Computed values

## CeOs2 [Fd-3m, No. 227]
DFT (r2SCAN) results
density: 15.81 g/cm³
energy above competing phases: 15 meV/atom
cohesive energy: 6.96 eV/atom
states at Fermi level: 0.90 per eV per atom

## LiV2F6 [P42/mnm, No. 136]
DFT (PBE) results
density: 3.54 g/cm³
energy above competing phases: -14 meV/atom
cohesive energy: 4.95 eV/atom
states at Fermi level: 0.49 per eV per atom

## CuAl3 [P4/mmm, No. 123]
DFT (PBEsol) results
density: 4.076 g/cm³
mean distance to the nearest neighbour: 2.634 Å
lattice constant a: 2.775 Å
lattice constant c: 7.643 Å
mean distance from the Cu site to its 12 nearest neighbours: 2.650 Å

## CaYb2I6 [P42/m, No. 84]
DFT (r2SCAN) results
density: 3.64 g/cm³
energy above competing phases: 25 meV/atom
cohesive energy: 3.29 eV/atom

## TiMo2Sn [P42/mmc]
DFT (r2SCAN) results
density: 8.89 g/cm³
cohesive energy: 4.95 eV/atom
states at Fermi level: 0.525 per eV per atom

## La2CoIrO6 [P21/c]
r2SCAN+U results
density: 8.25 g/cm³
energy above competing phases: -12 meV/atom

## Nb2Ru [P-3m1, No. 164]
DFT (r2SCAN) results
density: 9.71 g/cm³
cohesive energy: 6.52 eV/atom
states at Fermi level: 0.656 per eV per atom

## BaCa2Br6 [P-31m, No. 162]
r2SCAN+rVV10 results
density: 3.57 g/cm³
energy above competing phases: 38 meV/atom
cohesive energy: 4.06 eV/atom

## NbSCl3 [P2/c, No. 13]
r2SCAN+D4 results
density: 3.09 g/cm³
energy above competing phases: 17 meV/atom

## CaAgPb [P-6m2, No. 187]
DFT (r2SCAN) results
density: 7.63 g/cm³
cohesive energy: 3.05 eV/atom
states at Fermi level: 0.201 per eV per atom

## SrCaAg [Pnma, No. 62]
DFT (r2SCAN) results
density: 3.84 g/cm³
energy above competing phases: 8 meV/atom
cohesive energy: 2.46 eV/atom
states at Fermi level: 0.73 per eV per atom

## Ni2SBr2 [P-3m1, No. 164]
r2SCAN+rVV10 results
density: 5.35 g/cm³
energy above competing phases: 33 meV/atom
cohesive energy: 3.76 eV/atom

## chalcopyrite CuAlS2 [I-42d, No. 122]
DFT (r2SCAN) results
density: 3.50 g/cm³
energy above competing phases: -80 meV/atom
cohesive energy: 4.32 eV/atom
expt.: density 3.47 g/cm³ (chalcopyrite)

## KRh6Ge4 [P-6m2, No. 187]
DFT (r2SCAN) results
density: 9.13 g/cm³
cohesive energy: 4.93 eV/atom
states at Fermi level: 0.47 per eV per atom

## NaYN [P4/nmm, No. 129]
DFT (PBEsol) results
density: 3.36 g/cm³
states at Fermi level: 0.21 per eV per atom

## InGaN2 [R3m, No. 160]
DFT (PBEsol) results
density: 6.582 g/cm³
mean distance to the nearest neighbour: 1.992 Å
lattice constant a: 3.350 Å
lattice constant c: 16.55 Å
mean distance from the N site to its 4 nearest neighbours: 2.060 Å

## RbVWO6 [Cc], no spin
DFT (r2SCAN) results
density: 5.22 g/cm³
cohesive energy: 5.83 eV/atom

## Rb2NiMnCl6 [P4/mmm, No. 123]
r2SCAN+U+rVV10 results
density: 3.46 g/cm³
energy above competing phases: 19 meV/atom

## MnSe [P-3m1]
r2SCAN+rVV10 results
density: 4.59 g/cm³
cohesive energy: 3.95 eV/atom
expt.: MnSe (Fm-3m): density 5.55 g/cm³ (288 K), cohesive energy 680 kJ/mol (heats of formation)

## Pd3AgZn2Te2 [Pmma, No. 51]
r2SCAN+rVV10 results
density: 9.37 g/cm³
energy above competing phases: 156 meV/atom
cohesive energy: 3.39 eV/atom
states at Fermi level: 0.38 per eV per atom

## Heusler LuAu2In
DFT (PBE) results
density: 13.63 g/cm³
energy above competing phases: 2 meV/atom
cohesive energy: 3.81 eV/atom
states at Fermi level: 0.43 per eV per atom

## BaPd3Ge2 [Imma, No. 74]
DFT (r2SCAN) results
density: 8.51 g/cm³
energy above competing phases: 38 meV/atom
cohesive energy: 4.34 eV/atom
states at Fermi level: 0.48 per eV per atom

## Ra3FeIrO7 [I4mm]
r2SCAN+U results
density: 9.20 g/cm³
states at Fermi level: 0.182 per eV per atom

## Cu2PdBr6 [P-3, No. 147]
DFT (r2SCAN) results
density: 4.84 g/cm³
energy above competing phases: 59 meV/atom
cohesive energy: 2.58 eV/atom